{"compound": "tetragonal CoCuAl", "space_group": "I4mm", "method": "PBEsol+DMFT", "electronic specific heat coefficient C_el/T [mJ/(mol K²)]": 4.056}